Calculated properties

compound	space group	theory	density of electronic states at εF [per eV per atom]
Sc2RhPtGa4	Amm2, No. 38	r²SCAN	0.50
ZrTi4Te8	R-3m, No. 166	r2SCAN+rVV10	0.44
Sc2TaNbC4	P2/m	r²SCAN	0.13
BaRhPF	P4/nmm, No. 129	r²SCAN	0.30
Sc4GeAsSe2	P2/m, No. 10	r²SCAN	0.25
Zr5ZnGe3	P6_3/mcm, No. 193	r²SCAN	0.64
AgSc2InTe4	Cmcm, No. 63	r2SCAN+rVV10	0.028
Y3Mg4Rh4	Immm, No. 71	r²SCAN	0.38
Ac5Am	Cmmm, No. 65	r²SCAN	1.16
Hf2FeAg	P4/mmm, No. 123	r²SCAN	0.70
Ti3Fe8Pt	P3m1	r²SCAN	0.74
TbPtP	P-6m2	r²SCAN	0.37